Calculated properties

## VHSe2 (R3m, No. 160)
r2SCAN+rVV10 results
E_exfol: 22.6 meV/Å^2
exfoliation energy E_exf: 51 meV/atom
single-layer ionisation potential: 6.14 eV
monolayer electron affinity χ: 4.39 eV

## RbBiSnS3 (P21/m)
r2SCAN+rVV10 results
E_exfol: 24.1 meV/Å^2
exfoliation energy E_exf: 63 meV/atom
single-layer ionisation potential: 5.20 eV

## Bi2Sn2Se5 (P2_1/m, No. 11)
r2SCAN+rVV10 results
E_exfol: 24.7 meV/Å^2
exfoliation energy excluding the vdW contribution: 8.9 meV/Å^2

## NbS2Cl2 (C2/m)
r2SCAN+rVV10 results
E_exfol: 15.2 meV/Å^2
exfoliation energy E_exf: 53 meV/atom
single-layer ionisation potential: 5.93 eV
monolayer electron affinity χ: 3.99 eV
out-of-plane distance between a layer's outermost nuclei: 4.06 Å

## Ta3NbTe8 (R-3m, No. 166)
r2SCAN+rVV10 results
E_exfol: 23.4 meV/Å^2
exfoliation energy E_exf: 92 meV/atom
interlayer binding energy for an energetically more favourable stacking: 24.1 meV/Å^2
monolayer density of states at the Fermi level: 0.59 per eV per atom
monolayer WF: 4.58 eV

## La2CdCl8 (C2/m, No. 12)
r2SCAN+rVV10 results
E_exfol: 11.9 meV/Å^2
exfoliation energy E_exf: 53 meV/atom
single-layer ionisation potential: 7.99 eV
monolayer electron affinity χ: 3.65 eV

## La2Te5 (Cmcm)
r2SCAN+rVV10 results
E_exfol: 21.9 meV/Å^2
exfoliation energy E_exf: 31 meV/atom
monolayer density of states at the Fermi level: 0.17 per eV per atom
monolayer WF: 5.20 eV
out-of-plane distance between a layer's outermost nuclei: 18.83 Å

## lutetium bromide (R-3, No. 148)
r2SCAN+rVV10 results
E_exfol: 11.0 meV/Å^2
exfoliation energy E_exf: 57 meV/atom
single-layer ionisation potential: 7.73 eV
monolayer electron affinity χ: 3.00 eV

## GaTeBr (P3m1, No. 156)
r2SCAN+D4 results
E_exfol: 13.9 meV/Å^2

## molybdenum ditelluride (P-6m2, No. 187)
r2SCAN+rVV10 results
E_exfol: 13.7 meV/Å^2
exfoliation energy E_exf: 50 meV/atom
interlayer binding energy for an energetically more favourable stacking: 22.1 meV/Å^2
single-layer ionisation potential: 5.07 eV

## YPSe4 (P-1, No. 2)
optB86b-vdW results
E_exfol: 19.5 meV/Å^2

## YPTeSe3 (P-1, No. 2)
r2SCAN+rVV10 results
E_exfol: 17.4 meV/Å^2
exfoliation energy E_exf: 67 meV/atom
single-layer ionisation potential: 5.65 eV
monolayer electron affinity χ: 4.51 eV

## FeNb3Se8S2 (Pm)
r2SCAN+rVV10 results
E_exfol: 25.1 meV/Å^2
exfoliation energy E_exf: 65 meV/atom
monolayer density of states at the Fermi level: 0.27 per eV per atom
work function difference ΔΦ between the two faces of the monolayer: 0.04 eV
net magnetic moment of the monolayer: 2.01 μB per formula unit

## Nb2SiTe4 (P2_1/c, No. 14)
r2SCAN+rVV10 results
E_exfol: 20.7 meV/Å^2
exfoliation energy E_exf: 74 meV/atom
single-layer ionisation potential: 4.83 eV

## VSe2 (R3m)
r2SCAN+rVV10 results
E_exfol: 21.7 meV/Å^2
exfoliation energy E_exf: 70 meV/atom
single-layer ionisation potential: 5.93 eV
monolayer electron affinity χ: 5.29 eV
net magnetic moment of the monolayer: 1 μB per formula unit

## Mn(CO3)(SO4) (P21/m)
r2SCAN+U+rVV10 results
E_exfol: 32.7 meV/Å^2
exfoliation energy E_exf: 50 meV/atom
single-layer ionisation potential: 9.35 eV
monolayer electron affinity χ: 8.84 eV